Calculated properties

MgZnO2 (P-6m2, hexagonal), -3% biaxial strain in the (0001) plane
functional: DFT (PBEsol)
length of lattice vector a: 3.367 angstrom
c-axis length: 4.410 angstrom
D_calc: 4.666 g/cm^3
average nearest-neighbor distance: 1.944 angstrom
minimum first-shell coordination distance d_min of Mg: 1.944 angstrom
distance from Mg to its farthest first-shell neighbor: 2.205 angstrom